Calculated properties

* orthorhombic Pd$_3$YCa$_2$ (Cmmm): DFT (r2SCAN) ε$_2$^inter(3 eV) 5.5, ε$_2$^inter(5 eV) 5.8
* rhombohedral Zn$_2$Au$_4$CuGe (R$\bar{3}$m): DFT (r2SCAN) calculated SOC-corrected band gap 0.00 eV
* tetragonal AlMnPd$_2$ (P4/mmm): DFT (r2SCAN) number of 4d electrons per palladium atom in filled states 9.4, occupied Pd 4d band centre relative to E$_F$ -3.93 eV, number of 3d electrons per manganese atom in filled states 5.4, occupied Mn 3d band centre relative to E$_F$ -3.64 eV, number of 3p electrons per aluminum atom in filled states 2.3, occupied Al 3p band centre relative to E$_F$ -4.26 eV
* cubic TaBiSr$_2$O$_6$ (Fm$\bar{3}$m): MGGAC hole conductivity effective mass (directional harmonic mean) 0.356 m₀
* tetragonal Fe$_{14}$Y$_2$B (P4$_2$/mnm): r2SCAN+rVV10 cohesive energy 5.02 eV atom⁻¹
* Heusler GaMnCo$_2$, dilute-limit Sn incorporation: DFT (r2SCAN) (remark: it replaces Ga; with a chemical potential of -0.43 eV for the replaced atom) enthalpy of solution from the pure element 0.20 eV
* trigonal CdNa$_2$S$_2$ (P3m1), (0001) surface: r2SCAN+rVV10 surface formation energy 0.46 J/m^2
* tetragonal TcRb$_3$O$_4$ (I$\bar{4}$2m), -1% uniaxial deformation along [100]: DFT (PBEsol) mean atomic volume 20.7 A^3/atom
* Li3PaO4 (I4/mmm): DFT (r2SCAN) electric field gradient V$_{zz}$ at Pa -4.66 ×10²¹ V/m², η$_Q$(Pa) 0.00
* L12 ytterbium trialuminide: DFT (r2SCAN) ε$_2$^inter(3 eV) 18, ε$_2$^inter(5 eV) 6.6
* triclinic Ta$_2$MnF$_{12}$ (P$\bar{1}$): r2SCAN+U+rVV10 shifted to the HSE06 gap photon energy hν at the 1 per micron onset of direct absorption 5.53 eV, calculated onset–gap separation (E$_{onset}$ − E$_{gap}$) 0.06 eV, photon energy hν at the 10 per micron onset of direct absorption 5.70 eV, 589 nm absorption coefficient due to k-conserving transitions 0.00 per μm, η$_{max}$ of an ideal 0.5 μm thick solar cell (direct transitions only) 0.0 %
* orthorhombic MgSrBaAsP (Cmc2$_1$), CB electrons: r2SCAN + SOC maximum S²σ/τ at 300 K for abs(S) ≥ 100 μV/K 3.5 ×10¹⁰ W/(m K² s), maximum S²σ/τ at 600 K for abs(S) ≥ 100 μV/K 10 ×10¹⁰ W/(m K² s), maximum S²σ/τ at 900 K for abs(S) ≥ 100 μV/K 27 ×10¹⁰ W/(m K² s)